Simulation summary

Q: What does r2SCAN give for Pd2AgAu5 (Pbam)?
A: The 4d-projected local density of states at the Fermi level per eV per palladium atom is 0.23, the 4d-projected local density of states at the Fermi level per eV per silver atom is 0.065 and the 5d-projected local density of states at the Fermi level per eV per gold atom is 0.12.

Task: estimate the r2SCAN result for LaPdAl6 (No. 123).
Answer: Al 3p orbital occupancy per atom 2.1 and centre of gravity of the occupied Al 3p states with respect to the Fermi energy -3.34 eV

Q: What does PBEsol give for Zr3O (P6322) (+1% biaxial strain in the (0001) plane, other dimensions held)?
A: The density of states within about 0.2 eV of the Fermi energy is 0.719 states/eV per atom, the total energy per atom referenced to zero strain is 3.448 meV per atom and the average of the two in-plane principal stresses (tension taken as positive) is 3.155 GPa.

Q: What does r²SCAN+rVV10 give for Sr2SnTeSe5 (No. 36)?
A: The Sn 5s orbital occupancy per atom is 1.4, the centre of gravity of the occupied Sn 5s states with respect to the Fermi energy is -7.77 eV, the Sn 5p orbital occupancy per atom is 2.1, the Te 5s orbital occupancy per atom is 1.9, the centre of gravity of the occupied Te 5s states with respect to the Fermi energy is -11.96 eV and the Te 5p orbital occupancy per atom is 3.6.

Task: estimate the r²SCAN with HSE06 band edges result for Zr_Ga in indium gallium zinc oxide (No. 160) (remark: further charges may be stable).
Answer: (+1/0) defect level below the bottom of the conduction band 0.03 eV

Task: estimate the r²SCAN+rVV10 shifted to the HSE06 gap result for Li2TcBr6 (No. 148).
Answer: RI at 589 nm (polarization ⊥ c) 2.34 and n (E ∥ c, λ = 589 nm) 2.32

Task: estimate the r²SCAN+rVV10 result for C18H18Cl2N2O2 (No. 2).
Answer: 45 component of the elastic stiffness tensor in Voigt notation 0.5 GPa, 46 component of the elastic stiffness tensor in Voigt notation -0.1 GPa and 56 component of the elastic stiffness tensor in Voigt notation 1.4 GPa

Q: What does r2SCAN give for Sc3HfPd4 (No. 166)?
A: The interband contribution to ε2 at 3 eV is 4.3 and the interband contribution to ε2 at 5 eV is 14.

Task: estimate the r²SCAN+rVV10 result for Co(0001) on PbO(001) (litharge structure) (remark: this method failed a lab check: a work of adhesion's change between two substrates).
Answer: separation work 0.90 J m⁻², work of adhesion (limited to the metal's work of cohesion) 0.90 J m⁻² and equilibrium contact angle 130 degrees

Task: estimate the r²SCAN+rVV10 result for hexagonal cadmium sulfide (10-10)/strontium tungstate (101).
Answer: ideal work of separation (W_sep) 0.660 J m⁻², shortest interfacial contact distance 2.28 Å and interface dipole potential step ΔV 1.86 eV

Q: What does PBEsol give for Mg2AgGaTe3Se (No. 8)?
A: The ΔEf is -0.6 eV per atom.

Q: What does r²SCAN+rVV10 give for Ac4GaCl5 (Immm)?
A: The calculated band-gap energy (incl. SOC) is 0.00 eV.